[r²SCAN] AgPbScF6 in P-31c: m_e* (∥ ab) = 0.76 m0, electron m* (∥ c) = 0.93 m0
[r²SCAN] YZn₃As₃ in Ama2, #40: electron m* (∥ b) = 0.32 m0, electron m* (∥ c) = 0.45 m0, effective mass of electrons along the crystallographic a axis = 3.0 m0
[r2SCAN+rVV10] Sr2Ca2Sb2O in I4/mmm: m_e* (∥ ab) = 0.17 m0, electron m* (∥ c) = 1.0 m0
[r2SCAN+rVV10] C₂H₉GaN₂ in Cc, #9: electron effective mass m_e* at 6° from c = 1.0 m0, m_e* at 6° from the (100) plane normal = 2.3 m0, electron m* (∥ b) = 8.0 m0
[r²SCAN] Li₃CuTe₂ in Ibam, #72: effective mass of electrons along the crystallographic a axis = 0.56 m0, electron m* (∥ c) = 0.83 m0, electron m* (∥ b) = 1.0 m0
[r2SCAN+rVV10] Ag₅PSe₄Br₂ in Amm2, #38: electron m* (∥ b) = 0.16 m0, electron m* (∥ c) = 0.23 m0, effective mass of electrons along the crystallographic a axis = 0.24 m0
[r²SCAN] KHoMo₂O₈ in Pbcn, #60: electron m* (∥ c) = 2.5 m0, effective mass of electrons along the crystallographic a axis = 3.4 m0, electron m* (∥ b) = 19 m0
[r²SCAN] Rb₃In₃SnO₈ in R-3m, #166: m_e* (∥ ab) = 0.31 m0, electron m* (∥ c) = 0.43 m0